Task: estimate the r2SCAN result for Sr4AuIn (Pnma).
Answer: energy above hull 61 meV/atom, cohesive energy 2.63 eV/atom, states at Fermi level 0.67 per eV per atom, unenhanced Sommerfeld coefficient 9.48 mJ/(mol K²), density 4.85 g/cm³ and formation energy with spin-orbit coupling -0.469 eV/atom

Q: What does r2SCAN give for Ba2Au6GaGe (Immm)?
A: The energy above hull is 85 meV/atom, the cohesive energy is 3.66 eV/atom, the states at Fermi level is 0.29 per eV per atom, the unenhanced Sommerfeld coefficient is 6.9 mJ/(mol K²), the density is 10.56 g/cm³ and the formation energy with spin-orbit coupling is -0.511 eV/atom.